First-principles data

Y3RuO6 (space group R-3) by Boltzmann equation in r²SCAN → share of the lattice thermal conductivity that is tunnelling between modes in r2SCAN at 300 K 6.22 %, mean width of the phonons, as a share of their frequency, in r2SCAN at 300 K 1.7 %